Task: estimate the DFT (r2SCAN) result for Ba<sub>2</sub>ZnO<sub>3</sub> in C2/c, No. 15.
Answer: elastic stiffness C46 -1.8 GPa

Task: estimate the DFT (r2SCAN) result for the (0001) face of Mn<sub>3</sub>CrSe<sub>6</sub> in R-3, No. 148.
Answer: γ<sub>surf</sub> 0.39 J/m^2

Q: What does DFT (r2SCAN) give for LaPtCuIn5 in Imm2?
A: The computed band-gap energy (incl. SOC) is 0.00 eV.

Q: What does r2SCANh give for BaMg<sub>2</sub>AsBi in Cm, No. 8?
A: The computed band-gap energy is 1.36 eV.

Task: estimate the DFT (r2SCAN) result for Hf2Ga in I4/mcm.
Answer: electric field gradient (EFG) V<sub>zz</sub> at hafnium nuclei 10.9 ×10²¹ V/m², EFG asymmetry parameter η at the Hf site 0.77, modulus of the hafnium nuclear quadrupole coupling e²Qq/h 888 MHz, frequency of the uppermost Hf NQR line 178 MHz, electric field gradient (EFG) V<sub>zz</sub> at gallium nuclei 7.55 ×10²¹ V/m² and EFG asymmetry parameter η at the Ga site 0.00

Q: What does DFT (r2SCAN) give for KCo<sub>2</sub>As<sub>2</sub> in I4/mmm, No. 139?
A: The ε<sub>1</sub> at 633 nm is -2.6 and the absorptive part ε<sub>2</sub> of the complex permittivity for 633 nm light is 16.

Q: What does r2SCAN+rVV10 with HSE06 band edges give for Ta(110)/α-In<sub>2</sub>Se<sub>3</sub> monolayer (octahedral In down) (remark: the sheet didn't stay whole; this method failed a lab check: a barrier's change between two contacts, against spectra)?
A: The n-type SBH is 0.562 eV and the p-type SBH is 0.976 eV.

Q: What does r2SCAN+rVV10 give for PbFCl-type barium hydride chloride?
A: The elastic shear modulus is 20 GPa and the E-modulus is 51 GPa.